Computed values

formula & functional & remark & total thermal conductivity at 300 K [W/(m K)] & electronic thermal conductivity at 300 K [W/(m K)] & vibrational thermal conductivity at 300 K [W/(m K)] \\
\hline
amorphous Zr67B19La14 & r²SCAN & a learned potential made the glass; this method failed its lab check & 4.72 & 4.31 & 0.41 \\
Ti–Zr glass (53 at.% Ti and 47 at.% Zr) & r²SCAN & a learned potential made the glass; some cells are partly ordered; this method failed its lab check & 5.15 & 4.48 & 0.67 \\
W–Cu glass (57 at.% W and 43 at.% Cu) & r²SCAN & a learned potential made the glass; the alloy has partly unmixed; some cells are partly ordered; this method failed its lab check & 5.46 & 4.88 & 0.59 \\